Simulation summary

Task: estimate the r2SCAN meta-GGA result for Mo3 V1 W1 in No. 63 (remark: metallic, and in good metals electrons carry most of the heat).
Answer: K/μ 2.23, compressional wave velocity 6.11 km/s, shear sound velocity 3.24 km/s, mean acoustic wave velocity 3.62 km/s, Debye temperature 435 K and minimum lattice thermal conductivity 1.1 W/(m K)

Q: What does r2SCAN meta-GGA give for Cr3 Mn3 P2 in No. 5 (remark: metallic, and in good metals electrons carry most of the heat)?
A: The K/μ is 1.18, the compressional wave velocity is 5.14 km/s, the shear sound velocity is 3.25 km/s, the mean acoustic wave velocity is 3.57 km/s, the Debye temperature is 449 K and the minimum lattice thermal conductivity is 1.2 W/(m K).

Q: What does r2SCAN meta-GGA give for TaW2 in I4/mmm (remark: metallic, and in good metals electrons carry most of the heat)?
A: The K/μ is 2.18, the compressional wave velocity is 4.95 km/s, the shear sound velocity is 2.64 km/s, the mean acoustic wave velocity is 2.95 km/s, the Debye temperature is 345 K and the minimum lattice thermal conductivity is 0.88 W/(m K).

Task: estimate the r2SCAN meta-GGA result for Cu1 Ga2 Ti2 in No. 127 (remark: metallic, and in good metals electrons carry most of the heat).
Answer: K/μ 1.53, compressional wave velocity 6.14 km/s, shear sound velocity 3.62 km/s, mean acoustic wave velocity 4.02 km/s, Debye temperature 482 K and minimum lattice thermal conductivity 1.2 W/(m K)

Q: What does r2SCAN meta-GGA give for Ba1 O8 Sr2 V2 in No. 166?
A: The K/μ is 2.19, the compressional wave velocity is 5.42 km/s, the shear sound velocity is 2.88 km/s, the mean acoustic wave velocity is 3.22 km/s, the Debye temperature is 393 K and the minimum lattice thermal conductivity is 1.0 W/(m K).

Task: estimate the r²SCAN+rVV10 result for Al1 Sb2 Y6 in No. 189 (remark: metallic, and in good metals electrons carry most of the heat).
Answer: K/μ 1.75, compressional wave velocity 4.60 km/s, shear sound velocity 2.62 km/s, mean acoustic wave velocity 2.92 km/s, Debye temperature 285 K and minimum lattice thermal conductivity 0.59 W/(m K)

Task: estimate the r²SCAN+rVV10 result for Ba3 Pd1 Sr1 in No. 31 (remark: metallic, and in good metals electrons carry most of the heat).
Answer: K/μ 1.94, compressional wave velocity 2.39 km/s, shear sound velocity 1.32 km/s, mean acoustic wave velocity 1.48 km/s, Debye temperature 118 K and minimum lattice thermal conductivity 0.20 W/(m K)

Task: estimate the r²SCAN+U result for O27 Sr12 Ti8 in No. 2.
Answer: K/μ 1.73, compressional wave velocity 6.98 km/s, shear sound velocity 3.99 km/s, mean acoustic wave velocity 4.43 km/s, Debye temperature 556 K and minimum lattice thermal conductivity 1.5 W/(m K)

Task: estimate the r2SCAN meta-GGA result for Bi12 O20 Ti1 in No. 197.
Answer: K/μ 1.93, compressional wave velocity 3.40 km/s, shear sound velocity 1.88 km/s, mean acoustic wave velocity 2.10 km/s, Debye temperature 247 K and minimum lattice thermal conductivity 0.62 W/(m K)

Q: What does r2SCAN meta-GGA give for Al4 Pd1 Pt3 in No. 146 (remark: metallic, and in good metals electrons carry most of the heat)?
A: The K/μ is 2.35, the compressional wave velocity is 5.16 km/s, the shear sound velocity is 2.69 km/s, the mean acoustic wave velocity is 3.01 km/s, the Debye temperature is 368 K and the minimum lattice thermal conductivity is 0.99 W/(m K).

Task: estimate the r2SCAN meta-GGA result for La1 O6 Sb1 Sn1 in No. 149.
Answer: K/μ 2.42, compressional wave velocity 5.96 km/s, shear sound velocity 3.07 km/s, mean acoustic wave velocity 3.44 km/s, Debye temperature 422 K and minimum lattice thermal conductivity 1.1 W/(m K)

Q: What does r²SCAN+rVV10 give for Se4 Sn1 Sr3 in No. 25?
A: The K/μ is 1.68, the compressional wave velocity is 4.06 km/s, the shear sound velocity is 2.34 km/s, the mean acoustic wave velocity is 2.60 km/s, the Debye temperature is 249 K and the minimum lattice thermal conductivity is 0.51 W/(m K).

Task: estimate the r2SCAN meta-GGA result for As1 Mg2 N3 in No. 36.
Answer: K/μ 1.83, compressional wave velocity 7.99 km/s, shear sound velocity 4.50 km/s, mean acoustic wave velocity 5.00 km/s, Debye temperature 651 K and minimum lattice thermal conductivity 1.8 W/(m K)

Q: What does r²SCAN+rVV10 give for ordered Ba0.5Sr0.5Te0.5S0.5 in No. 160?
A: The K/μ is 1.67, the compressional wave velocity is 4.00 km/s, the shear sound velocity is 2.31 km/s, the mean acoustic wave velocity is 2.56 km/s, the Debye temperature is 234 K and the minimum lattice thermal conductivity is 0.45 W/(m K).

Q: What does r2SCAN meta-GGA give for Rb2Mg(SO4)2·6H2O in No. 14?
A: The K/μ is 2.64, the compressional wave velocity is 4.07 km/s, the shear sound velocity is 2.04 km/s, the mean acoustic wave velocity is 2.29 km/s, the Debye temperature is 306 K and the minimum lattice thermal conductivity is 0.92 W/(m K).

Q: What does r2SCAN meta-GGA give for B1 W4 Zr9 in No. 194 (remark: metallic, and in good metals electrons carry most of the heat)?
A: The K/μ is 2.60, the compressional wave velocity is 4.81 km/s, the shear sound velocity is 2.43 km/s, the mean acoustic wave velocity is 2.72 km/s, the Debye temperature is 299 K and the minimum lattice thermal conductivity is 0.73 W/(m K).